First-principles data

| compound | space group | case | measured | method | remark | result |
|---|---|---|---|---|---|---|
| Sr2Rh2Si | C2/c | - | - | r²SCAN | - | energy given off on taking up N2 3.66 eV per molecule; mass that the first step takes up as N2 0.9 % |
| CaCr4C4 | I4/m | - | - | r2SCAN + spin-orbit coupling | - | magnetic anisotropy constant -0.49 MJ/m³; magnetic anisotropy energy -0.074 meV per magnetic atom; spin magnetisation 0.36 T |
| ThN(100) [Fm-3m] covered by VB(010) [Cmcm] | - | - | - | r2SCAN+rVV10 | - | work of separation 2.57 J/m²; shortest distance across 2.03 Å; contact potential 2.08 eV |
| 4H-barium ruthenium trioxide | - | - | - | r²SCAN | - | field gradient Vzz (Ru) 3.52 ×10²¹ V/m²; field gradient's asymmetry (Ru) 0.00; quadrupole coupling size (Ru) 39.1 MHz; highest NQR line (Ru) 11.7 MHz |
| Tb3In5S12 | P21/m | - | - | HSE | 4f levels left out | calculated band gap 2.39 eV |
| alpha-Si3N4 | P31c | B on N's site, site 2a at 0 0 0.29 | - | HSE | - | transition level above valence band (+1/0) 0.53 eV; transition level below conduction band (+1/0) 5.60 eV; transition level above valence band (0/-1) 4.03 eV; transition level below conduction band (0/-1) 2.10 eV; transition level above valence band (-1/-2) 4.88 eV; transition level below conduction band (-1/-2) 1.26 eV |
| TaVMoIr | F-43m | - | - | r²SCAN | metallic, and in good metals electrons carry most of the heat | electronic thermal conductivity by Wiedemann Franz at 300 K 15 W/(m K); bulk over shear modulus 2.27; longitudinal sound speed 5.34 km/s; transverse sound speed 2.81 km/s; mean sound speed 3.15 km/s; Debye temperature 378 K; minimum lattice thermal conductivity 0.99 W/(m K) |
| Ba(N3)Br | P21/m | - | - | HSE | - | calculated band gap 5.20 eV |
| Ag3Zn2Ga3 | P-1 | - | - | r²SCAN | - | plasma frequency 7.68 eV; rms Fermi velocity 11.6 ×10⁵ m/s; resistivity times mean free path 10.1 ×10⁻¹⁶ Ω m²; lowest plasma frequency 6.91 eV; highest plasma frequency 8.39 eV; resistivity times mean free path along best axis 8.51 ×10⁻¹⁶ Ω m² |
| W4Rh5Cu | Pmmm | - | - | r²SCAN | - | states at Fermi level with spin-orbit coupling 0.61 per eV per atom; cohesive energy with spin-orbit coupling 6.17 eV/atom |
| CrTeBr | P3m1 | - | - | r2SCAN+rVV10 | - | sizes of spin moments (with spin-orbit coupling, Cr) 3.16 μB; sizes of spin moments (with spin-orbit coupling, Te) 0.23 μB; net spin moment (with spin-orbit coupling) 3.01 μB per formula unit |
| MgPdO3 | R-3 | - | - | GGA-PBEsol | - | bulk modulus 170 GPa |
| rock-salt InN | Fm-3m | - | InN (P63mc): formation enthalpy -4.2 kcal/mol (298 K) | PET-OMat-S (machine-learned potential) | - | formation energy 0.25 eV per atom |
| CaCu4Ge | F-43m | - | - | r²SCAN | - | bulk modulus 102 GPa |
| BaMg4Sn8 | I4/mmm | - | - | r²SCAN | - | nearest neighbours (Mg–Sn) 3.08 Å; nearest neighbours (Sn–Sn) 3.19 Å; nearest neighbours (Ba–Sn) 3.66 Å |
| CaMg2Au4 | I4/mmm | - | - | PBEsol + spin-orbit coupling | - | plasma energy (a) 5.3 eV; plasma energy (c) 4.7 eV |